Task: estimate the PBEsol result for tellurium trioxide (space group R-3c) (2 GPa).
Answer: lowest optical phonon frequency at Γ (imaginary shown as negative) 199.0 cm⁻¹, Tr(κ_L)/3 at 300 K 52.71 W m⁻¹ K⁻¹, lattice contribution to the thermal conductivity normal to the c axis at 300 K 44.88 W m⁻¹ K⁻¹, c-axis lattice thermal conductivity at 300 K 68.36 W m⁻¹ K⁻¹ and mean κ_lat of the monoisotopic crystal at T = 300 K 54.59 W m⁻¹ K⁻¹

Task: estimate the PBEsol result for Ga2SbS4 (space group I4/m) (+0.8% biaxial strain in the (001) plane).
Answer: lowest optical phonon frequency at Γ (imaginary shown as negative) -32.40 cm⁻¹

Q: What does EAM (force field) give for TiTa4Mo (space group C2/m) (+1.5% [100] uniaxial strain)?
A: The lowest optical phonon frequency at Γ (imaginary shown as negative) is 81.13 cm⁻¹.

Q: What does r²SCAN give for ordered InP0.2As0.2Sb0.6 (space group Imm2)?
A: The lowest optical phonon frequency at Γ (imaginary shown as negative) is 35.91 cm⁻¹, the Tr(κ_L)/3 at 300 K is 9.374 W m⁻¹ K⁻¹ and the mean κ_lat of the monoisotopic crystal at T = 300 K is 9.404 W m⁻¹ K⁻¹.

Q: What does rVV10 give for copper(II) selenide (space group Pmmn) (using the CuTe cell parameters)?
A: The lowest optical phonon frequency at Γ (imaginary shown as negative) is 86.13 cm⁻¹.

Q: What does MACE-MPA-0 (machine-learned potential) give for Ba2ScO3 (space group Immm)?
A: The lowest optical phonon frequency at Γ (imaginary shown as negative) is 69.50 cm⁻¹.

Q: What does HSE12s give for CaLaRu2Sn2 (space group P4mm) (ε_biax = +4.5% in the (001) plane)?
A: The lowest optical phonon frequency at Γ (imaginary shown as negative) is 75.16 cm⁻¹.

Q: What does PET-OMAD-S+D3(BJ) (machine-learned potential) give for ordered RbIn0.5Ga0.5H2 (space group Amm2)?
A: The lowest optical phonon frequency at Γ (imaginary shown as negative) is 67.24 cm⁻¹.

Q: What does PBEsol give for Na3VS3Se (space group R3m)?
A: The lowest optical phonon frequency at Γ (imaginary shown as negative) is 37.74 cm⁻¹, the average ε_∞ is 2.470 and the orientationally averaged refractive index in the long-wavelength limit is 1.572.

Q: What does PBEsol give for TiIrRhCd (space group F-43m)?
A: The lowest optical phonon frequency at Γ (imaginary shown as negative) is 162.7 cm⁻¹.

Q: What does PBEsol give for Pb4ZnCuO6 (space group C2/m) (using the Ba4ZnCuO6 cell parameters)?
A: The lowest optical phonon frequency at Γ (imaginary shown as negative) is -177.2 cm⁻¹.

Q: What does EAM (force field) give for Ta3Ni4 (space group I4/mmm) (remark: doubtful: it relaxed to a cell whose proportions differ from the given one's by over 8%)?
A: The lowest optical phonon frequency at Γ (imaginary shown as negative) is 57.74 cm⁻¹.

Task: estimate the r²SCAN result for USn (space group R-3m) (+0.8% [0001] uniaxial strain) (remark: doubtful).
Answer: lowest optical phonon frequency at Γ (imaginary shown as negative) 52.70 cm⁻¹

Q: What does PET-OMat-S+D3(BJ) (machine-learned potential) give for SnBiTe3 (space group R-3)?
A: The lowest optical phonon frequency at Γ (imaginary shown as negative) is 26.22 cm⁻¹.

Q: What does PBEsol give for AgSb3O6 (space group P2/m) (using the AgBi3O6 cell parameters)?
A: The lowest optical phonon frequency at Γ (imaginary shown as negative) is -118.8 cm⁻¹.

Task: estimate the SevenNet-0 (machine-learned potential) result for SrPt3Ag2 (space group P6/mmm).
Answer: lowest optical phonon frequency at Γ (imaginary shown as negative) 13.87 cm⁻¹

Q: What does PBEsol give for α-silver gallium oxide (+2% [11-20] uniaxial strain, lateral dimensions fixed)?
A: The lowest optical phonon frequency at Γ (imaginary shown as negative) is 85.20 cm⁻¹.

Q: What does HSE06 give for Na2HgSiS4 (space group I-42m)?
A: The lowest optical phonon frequency at Γ (imaginary shown as negative) is 50.06 cm⁻¹.

Task: estimate the PBEsol result for ordered PbS0.2Se0.8 (space group R3m) (using the Hg5SSe4 cell parameters).
Answer: lowest optical phonon frequency at Γ (imaginary shown as negative) -49.29 cm⁻¹

Q: What does PBEsol give for Rb2Mg2SbBi (space group P4mm)?
A: The lowest optical phonon frequency at Γ (imaginary shown as negative) is 57.39 cm⁻¹.

Q: What does MACE-MPA-0 (machine-learned potential) give for Ga7PSb6 (space group I-4m2)?
A: The lowest optical phonon frequency at Γ (imaginary shown as negative) is 37.73 cm⁻¹.

Q: What does PBEsol give for ordered W0.5Mo0.5Rh3 (space group P-6m2)?
A: The lowest optical phonon frequency at Γ (imaginary shown as negative) is 116.7 cm⁻¹, the ab-plane electron-phonon resistivity at 300 K is 19.31 micro-ohm cm, the e-ph resistivity at 300 K (I ∥ c) is 17.53 micro-ohm cm, the dimensionless electron–phonon coupling λ_el-ph is 0.391 and the conduction-electron mean free path at 300 K is 6.666 nm.

Task: estimate the Stillinger-Weber (force field) result for ordered ZnS0.75Se0.25 (space group Pmm2).
Answer: lowest optical phonon frequency at Γ (imaginary shown as negative) 82.89 cm⁻¹

Q: What does HSE06 give for IrO2 (space group P42/mnm) (+2% uniaxial strain along [100])?
A: The lowest optical phonon frequency at Γ (imaginary shown as negative) is 190.3 cm⁻¹.